Simulation summary

crystal, space group, method, Drude plasma frequency [eV], RMS Fermi velocity [×10⁵ m/s], figure of merit ρ0λ [×10⁻¹⁶ Ω m²], minimum plasma frequency [eV], plasma frequency along the direction where it is highest [eV], product of resistivity and electron mean free path along the most favourable axis [×10⁻¹⁶ Ω m²]
Y2NiP2, P63/mmc, DFT-r2SCAN, 2.66, 4.02, 30.1, 1.63, 3.04, 22.9